DFT results

| compound | symmetry | method | remark | result |
|---|---|---|---|---|
| Ba3Ag9Zn2 | Immm | r²SCAN | - | unit cell volume 688.5 Å³; number of atoms in the cell 28 |
| GaInSb<sub>2</sub> | P3m1, trigonal | rSCAN | doubtful: the cell isn't fully relaxed | unit cell volume 128.4 Å³; number of atoms in the cell 4; volume per atom 32.10 Å³ |
| PbBrCl3 | P-1 | r2SCAN+rVV10 | - | unit cell volume (10 atoms) 279.7 Å³ |
| HgPb<sub>3</sub>S<sub>2</sub>Te<sub>2</sub> | P3m1, trigonal | PBEsol | - | unit-cell volume 285.4 Å³; number of formula units Z 1 |